Computed values

K4OS (Pnna) / DFT-HSE06 / magnetic moment per formula unit: 0.00 μB
La-Mn-Fe-Pb compound LaMnFePb2 (I-4m2) / DFT-r2SCAN (remark: not the ground state) / net magnetic moment: 6.85 μB per formula unit
CsLi2Br3 (cesium lithium bromide) (Cmcm) / r2SCAN+rVV10 / magnetic moment per formula unit: 0.00 μB
LiSnSb2 (lithium tin antimonide) (R-3m) / DFT-r2SCAN / net moment: 0.00 μB/formula unit
Ti6OsAs (titanium osmium arsenide) (Pm-3) / DFT-PBE / magnetic moment: 0.00 μB/formula unit
Zr3TiFe2As3 (Amm2) / DFT-r2SCAN (remark: another spin order may be lower) / M_tot: 4.55 μB per formula unit
PbSnTe2 (lead tin telluride) (R-3m) / DFT-r2SCAN / net magnetic moment: 0.00 μB per formula unit
NaGaS2 (sodium gallium sulfide) (P3m1) / DFT-r2SCAN / magnetic moment: 0.00 μB per formula unit
Ba2Mn(BO3)2 (C2/m) / r2SCAN+U / magnetic moment: 0.00 μB/formula unit
Cs-Pt-Sn compound Cs2PtSn12 (Fm-3) / DFT-r2SCAN / net magnetic moment: 0.00 μB/formula unit
CuMnO(PO4) (C2/c) / DFT-r2SCAN / total magnetic moment: 3.00 μB/formula unit
Fe-Al compound Fe5Al8 (I4/m) / DFT-r2SCAN / total magnetic moment: 0.00 μB/formula unit